Calculated properties

When C5H8LiNO4 (P1, #1) is calculated with r2SCAN+rVV10, the elastic constant (C45) is 0.0 GPa, the elastic constant (C46) is -1.3 GPa and the elastic constant (C56) is 0.7 GPa. We ran r2SCAN+rVV10 on C9H15N3O (P-1, #2) and found that its elastic constant (C24) is 7.7 GPa, its elastic constant (C25) is -1.5 GPa, its elastic constant (C26) is -5.8 GPa, its elastic constant (C34) is 1.0 GPa, its elastic constant (C35) is -0.6 GPa and its elastic constant (C36) is 0.3 GPa. We ran r2SCAN+rVV10 on C16H11BrO2 (P-1, #2) and found that its elastic constant (C44) is 6.3 GPa, its elastic constant (C55) is 2.3 GPa, its elastic constant (C66) is 4.7 GPa, its elastic constant (C14) is 0.4 GPa, its elastic constant (C15) is -0.7 GPa and its elastic constant (C16) is 2.1 GPa. We ran r2SCAN on La3RhPd2InSn2 (Amm2) and found that its elastic constant (C11) is 134 GPa, its elastic constant (C12) is 72.2 GPa, its elastic constant (C13) is 76.6 GPa, its elastic constant (C22) is 124 GPa, its elastic constant (C23) is 59.3 GPa and its elastic constant (C33) is 123 GPa. When Sc2Zr3C4 (C2/m, #12) is calculated with r2SCAN, the elastic constant (C11) is 319 GPa, the elastic constant (C12) is 85.6 GPa, the elastic constant (C13) is 72.6 GPa, the elastic constant (C22) is 339 GPa, the elastic constant (C23) is 65.3 GPa and the elastic constant (C33) is 310 GPa. We ran r2SCAN on La2Zr2O7 (Cmc21, #36) and found that its elastic constant (C11) is 303 GPa, its elastic constant (C12) is 92.4 GPa, its elastic constant (C13) is 94.6 GPa, its elastic constant (C22) is 127 GPa, its elastic constant (C23) is 47.5 GPa and its elastic constant (C33) is 187 GPa. We ran r2SCAN on ScVB4 (P6/mmm, #191) and found that its elastic constant (C11) is 625 GPa, its elastic constant (C12) is 61.1 GPa, its elastic constant (C13) is 90.5 GPa, its elastic constant (C33) is 442 GPa and its elastic constant (C44) is 240 GPa. When C17H12Cl2N2O2Pb (P-1, #2) is calculated with r2SCAN+rVV10, the elastic constant (C45) is 2.3 GPa, the elastic constant (C46) is 2.0 GPa and the elastic constant (C56) is 0.0 GPa.